Task: estimate the DFT-LDA result for K6O2Se in P-31m, #162.
Answer: unit cell volume (Z = 1) 265.0 Å³

Q: What does HSE06 hybrid DFT give for MoNb2TaP4 in P3m1, #156?
A: The unit cell volume is 122.0 Å³ and the number of atoms in the cell is 8.

Task: estimate the PBE+D3(BJ) result for Bi2Sb2Se3Te3 in Pm.
Answer: unit-cell volume 298.4 Å³ and number of formula units Z 1

Task: estimate the SevenNet-l3i5 (machine-learned potential) result for GaSiSb in P-3m1, #164.
Answer: unit cell volume 155.0 Å³ and number of formula units Z 2

Task: estimate the PET-OMat-S (machine-learned potential) result for GaAuScLu in F-43m, #216.
Answer: conventional cell volume (16 atoms) 333.4 Å³

Q: What does DFT-LDA give for SnPbPSb in R3m, #160?
A: The unit-cell volume (hexagonal axes, Z = 3) is 375.2 Å³.

Task: estimate the PET-OMat-S (machine-learned potential) result for NbHfC in Cm, #8.
Answer: unit cell volume 275.7 Å³ and number of atoms in the cell 18

Task: estimate the r2SCAN+rVV10 result for Mg (magnesium metal) in Fd-3m, #227.
Answer: unit-cell volume 555.6 Å³, number of atoms in the cell 24 and volume per atom 23.15 Å³

Task: estimate the DFT (PBEsol) result for AlGa4N3As2 in Cm, #8.
Answer: cell volume (20 atoms) 298.5 Å³ and volume per atom 14.93 Å³

Task: estimate the DFT (PBE) result for SiO2 (silicon dioxide) in I-4, #82.
Answer: volume of the conventional unit cell 395.3 Å³ and number of formula units Z 8

Q: What does r2SCAN meta-GGA give for TiMoSi2 in Pnma?
A: The volume of the conventional unit cell (32 atoms) is 457.6 Å³.

Task: estimate the DFT (PBE) result for Zn2NpSi2 in I4/mmm, #139.
Answer: unit cell volume 170.8 Å³ and number of formula units Z 2

Q: What does HSE06 hybrid DFT give for MgH2 in Fm-3m?
A: The unit cell volume (12 atoms) is 105.6 Å³.

Task: estimate the r2SCAN meta-GGA result for Mo5GeB2 in I4/mcm, #140.
Answer: conventional cell volume (Z = 4) 411.2 Å³

Task: estimate the r2SCAN+rVV10 result for Cu6TiNbTe8 in P-4m2.
Answer: unit cell volume 407.7 Å³, number of formula units Z 1 and volume per atom 25.48 Å³

Task: estimate the GFN1-xTB (tight binding) result for Ga2In2P3Sb in Cm, #8.
Answer: cell volume V 403.9 Å³ and number of formula units Z 2

Task: estimate the DFT (PBEsol) result for Pt3PdZn4 in Pmm2.
Answer: volume of the unit cell (Z = 1) 113.0 Å³

Task: estimate the r2SCAN+SOC result for Sc3Y3C2 in C2, #5.
Answer: volume of the conventional unit cell 361.0 Å³, number of atoms in the cell 16 and volume per atom 22.56 Å³

Q: What does DFT (PBE) give for Zn3PrAs3 in P6_3/mmc, #194?
A: The conventional cell volume is 318.8 Å³, the number of formula units Z is 2 and the volume per atom is 22.77 Å³.

Q: What does r2SCAN meta-GGA give for Ta4HfB6 in Cmmm, #65?
A: The unit cell volume is 238.5 Å³ and the number of formula units Z is 2.

Task: estimate the HSE06 hybrid DFT result for SnIn2S5 in P1, #1.
Answer: unit cell volume 244.3 Å³ and number of formula units Z 1

Q: What does r2SCAN+U give for Sc3CuO5 in Pbam, #55?
A: The cell volume V is 407.5 Å³, the number of formula units Z is 4 and the volume per atom is 11.32 Å³.

Task: estimate the DFT (PBE) result for IrGe in Pnma, #62.
Answer: cell volume V 128.2 Å³, number of formula units Z 4 and volume per atom 16.02 Å³

Task: estimate the DFT (PBEsol) result for CaNiGa4 in Pmma.
Answer: cell volume V 203.0 Å³ and number of atoms in the cell 12

Q: What does r2SCAN-L give for CsKRb2Te2 in P-3m1?
A: The unit cell volume is 254.7 Å³ and the number of formula units Z is 1.

Q: What does r2SCAN meta-GGA give for PdCoSi2 in P2_1, #4?
A: The cell volume (8 atoms) is 97.95 Å³.

Task: estimate the HSEsol result for CrVMoTaC2 in P4mm, #99.
Answer: conventional cell volume 66.34 Å³, number of formula units Z 1 and volume per atom 11.06 Å³

Task: estimate the r2SCAN meta-GGA result for Ni14TiSi in P4/mmm, #123.
Answer: cell volume 171.7 Å³ and number of formula units Z 1

Task: estimate the HSE06 hybrid DFT result for Y4CNS2 in P2/m, #10.
Answer: conventional cell volume (8 atoms) 145.1 Å³

Task: estimate the r2SCAN+U result for PbO in P4/nmm.
Answer: volume of the unit cell 84.80 Å³ and number of atoms in the cell 4

Q: What does PET-OMAD-S (machine-learned potential) give for Al3SbAs2 in P3m1, #156?
A: The unit-cell volume is 149.2 Å³ and the number of formula units Z is 1.

Q: What does r2SCAN meta-GGA give for Au3PdSc4 in Pmmm, #47?
A: The volume of the unit cell (Z = 1) is 152.1 Å³.